Computed values

crystal & space group & functional & result \\
\hline
BaAu$_{2}$F$_{12}$ & P$\bar{4}$m2, #115 & HSE06+D3 & cell volume V 266.9 Å³; number of formula units Z 1 \\
Zn$_{15}$SiSe$_{6}$S$_{10}$ & R3m, #160 & r2SCAN+rVV10 & cell volume V (hexagonal axes) 1994 Å³; number of formula units Z 3 \\